Computed values

Ca<sub>2</sub>CoCuO<sub>4</sub> (Cmmm, No. 65)
functional: PBEsol+SOC
magnetic moment: 0.29 Bohr magnetons per atom

SrYPt<sub>10</sub> (Pmmm, No. 47)
functional: r2SCAN
strontium 4d density of states at the Fermi energy per eV per strontium atom: 0.13
yttrium 4d density of states at the Fermi energy per eV per yttrium atom: 0.20
platinum 5d density of states at the Fermi energy per eV per platinum atom: 0.65

BaSrHgP<sub>2</sub> (Cmc2<sub>1</sub>, No. 36)
functional: PBEsol
transverse acoustic velocity v<sub>T</sub> in polycrystalline form: 2.180 km s⁻¹
Debye temperature Θ<sub>D</sub> from the average sound velocity: 239.0 K

Tl2TaBr2Cl4 (C2/m)
functional: r²SCAN+rVV10
electron effective mass m*: 1.90 m0